Calculations on Li3Cu2P2 (space group P-4m2) with GGA-PBEsol yield a volume of the conventional unit cell of 86.94 Å³ and a number of atoms in the cell of 7.

Calculations on Zr2Pd3P3 (space group Pnma) with r²SCAN yield a volume of the conventional unit cell of 522.2 Å³ and a number of formula units Z of 4.

Calculations on YMg4Zn2 (space group P42/mnm) with r²SCAN yield a volume of the conventional unit cell of 296.8 Å³ and a number of atoms in the cell of 14.

Calculations on wurtzite AgBr (space group P63mc) with GFN1-xTB (tight binding) yield a volume of the conventional unit cell of 126.5 Å³ and a number of atoms in the cell of 4.

With PET-MAD-S 1.6 (machine-learned potential), we obtain for In7Sn (space group P-6m2) a volume of the conventional unit cell (8 atoms) of 209.6 Å³ and a volume per atom of 26.20 Å³.

Calculations on AlSn2N (space group P63/mmc) with GGA-PBE yield a volume of the conventional unit cell of 153.1 Å³ and a number of atoms in the cell of 8.

With r²SCAN, we obtain for perovskite manganese metagermanate a volume of the conventional unit cell (20 atoms) of 192.8 Å³.

With GGA-PBEsol, we obtain for ZrCo4Ge2 (space group P42/mnm) a volume of the conventional unit cell (Z = 2) of 178.9 Å³.

With r²SCAN+rVV10, we obtain for InSbTe3 (space group P21/m) a volume of the conventional unit cell (10 atoms) of 321.8 Å³.

Calculations on YGa3N4 (space group Pm-3m) with PET-OMAD-S (machine-learned potential) yield a volume of the conventional unit cell of 88.37 Å³ and a number of formula units Z of 1.

With GGA-PBEsol, we obtain for ordered Ge0.5Sn0.5S0.5Te0.5 (space group P4/mmm) a volume of the conventional unit cell (4 atoms) of 102.0 Å³.

Calculations on V3CoB4 (space group Pmm2) with r²SCAN yield a volume of the conventional unit cell of 69.84 Å³ and a number of formula units Z of 1.